First-principles data

| compound | space group | method | result |
|---|---|---|---|
| MgP2O6 | P-31m | r2SCAN+D4 | unit-cell volume (Z = 1) 76.71 Å³; volume per atom 8.524 Å³ |
| tetragonal CaTi2N2 | #139 | r2SCAN meta-GGA | unit-cell volume 140.0 Å³; number of formula units Z 2; volume per atom 14.00 Å³ |
| orthorhombic KAlSb4 | #62 | r2SCAN+rVV10 | unit-cell volume (Z = 4) 787.7 Å³; volume per atom 32.82 Å³ |
| orthorhombic LaYAl2 | #44 | r2SCAN meta-GGA | unit-cell volume (8 atoms) 205.5 Å³ |
| cubic Fe3PdN | #221 | DFT (PBE) | unit-cell volume (5 atoms) 57.33 Å³ |
| trigonal VCr2C2H | #164 | r2SCAN meta-GGA | unit-cell volume (6 atoms) 51.12 Å³ |
| MgRe4Si2 | P42/mnm | DFT (PBEsol) | unit-cell volume 214.1 Å³; number of atoms in the cell 14 |
| monoclinic SbGa2AlN4 | #6 | PET-MAD-S 1.6 (machine-learned potential) | unit-cell volume (Z = 1) 99.90 Å³ |
| gamma-WO3 | - | DFT (PBEsol) | unit-cell volume (32 atoms) 439.6 Å³ |
| monoclinic TlPm(SeO3)2 | #15 | r2SCAN meta-GGA | unit-cell volume 676.0 Å³; number of atoms in the cell 40 |
| tetragonal LaAuAl3 | #107 | DFT (PBE) | unit-cell volume (Z = 2) 210.9 Å³ |
| Yb2PtS4 | Cmmm | r2SCAN meta-GGA | unit-cell volume 319.1 Å³; number of formula units Z 2 |
| hexagonal ZnO | #186 | DFT (PBE) | unit-cell volume 98.55 Å³; number of formula units Z 4; volume per atom 12.32 Å³ |
| tetragonal LaRhPF | #129 | r2SCAN meta-GGA | unit-cell volume (Z = 2) 135.0 Å³ |
| PtAu2Ni4 | Cmmm | DFT (PBEsol) | unit-cell volume (Z = 2) 187.3 Å³ |
| Ba2N | P-31m | r2SCAN meta-GGA | unit-cell volume (Z = 3) 274.0 Å³ |
| C10H10Na2O8S2 | P21/c | r2SCAN+rVV10 | unit-cell volume (Z = 2) 653.4 Å³ |
| trigonal Hf3SnTe8 | #164 | PBE+D3(BJ) | unit-cell volume 352.1 Å³; number of formula units Z 1; volume per atom 29.34 Å³ |
| orthorhombic TaNb2MoP4 | #25 | HSE06 hybrid DFT | unit-cell volume (8 atoms) 122.1 Å³ |
| Cu2CaGeS2Te2 | P1 | SevenNet-l3i5 (machine-learned potential) | unit-cell volume 196.7 Å³; number of formula units Z 1 |
| rhombohedral Sc2O3 | #167 | r2SCAN meta-GGA | unit-cell volume (hexagonal axes) 349.8 Å³; number of formula units Z 6 |
| hexagonal La2SSe2 | #187 | MACE-MPA-0 (machine-learned potential) | unit-cell volume (5 atoms) 174.3 Å³ |
| tetragonal TiTaRu2Si4 | #99 | DFT (PBEsol) | unit-cell volume 115.1 Å³; number of atoms in the cell 8; volume per atom 14.39 Å³ |
| trigonal GaVO4 | #152 | r2SCAN meta-GGA | unit-cell volume 278.5 Å³; number of atoms in the cell 18; volume per atom 15.47 Å³ |
| orthorhombic K2LiVSe4 | #70 | r2SCAN+rVV10 | unit-cell volume 1785 Å³; number of atoms in the cell 64; volume per atom 27.89 Å³ |
| trigonal PdPtSb2 | #164 | DFT (PBEsol) | unit-cell volume (4 atoms) 81.46 Å³; volume per atom 20.36 Å³ |
| cubic Rb2KIrO6 | #225 | r2SCAN meta-GGA | unit-cell volume 691.2 Å³; number of formula units Z 4 |
| cubic CoNi21InSi6 | #216 | DFT (PBE) | unit-cell volume 1380 Å³; number of formula units Z 4 |
| orthorhombic ScIn3O6 | #31 | DFT (PBEsol) | unit-cell volume (20 atoms) 228.2 Å³ |
| GdRh3 | P63/mmc | r2SCAN meta-GGA | unit-cell volume 414.0 Å³; number of atoms in the cell 24 |
| cubic Ti4Co7Ge6 | #229 | DFT (PBEsol) | unit-cell volume (34 atoms) 434.0 Å³ |
| YCu3Pt4O12 | Im-3 | r2SCAN+U | unit-cell volume (Z = 2) 429.6 Å³ |